First-principles data

rhombohedral PtNi (R-3m) by LDA => total spin moment per formula unit 0.91 μB
srilankite Ti2ZrO6 by r2SCAN => net magnetisation per formula unit 0.00 Bohr magnetons
orthorhombic TiPbBa2O6 (Amm2) by r2SCAN => magnetic moment 0.00 μB per formula unit
Fe5W3 (Im-3m) by PBE (remark: another spin order may be lower) => net magnetic moment 8.99 μB per formula unit
Sr2CaSc2O6 (I4/mmm) by r2SCAN => total magnetic moment 0.00 μB per formula unit
LiCoAlF6 (P-31c) by PBE+U => magnetic moment 0.00 μB per formula unit
tetragonal Sn5Co4Fe (P4/mmm) by PBEsol (remark: another spin order may be lower) => total magnetic moment 3.72 μB per formula unit
Fr2CuCl5 (P4/mmm) by mBEEF (remark: another spin order may be lower) => total spin moment per formula unit 1.24 μB
cubic IrLaSi (P213) by revTPSS => net magnetic moment 0.00 μB/formula unit
C14 HfMn2 (P63/mmc) by PBE => total magnetic moment 1.16 μB per formula unit
monoclinic Zr3CuTe6 (P21/m) by PBEsol => magnetic moment 0.00 μB per formula unit
orthorhombic Au6VTa (Cmmm) by AM05 (remark: another spin order may be lower) => magnetic moment 2.10 μB per formula unit